DFT results

Within r²SCAN+rVV10, RuO2 (100) with a rhombohedral LaAlO3 (10-14) (distorted by relaxation) overlayer (remark: this method missed its lab check) is found to have a static ε_zz of the film (z along the normal) of 25.1.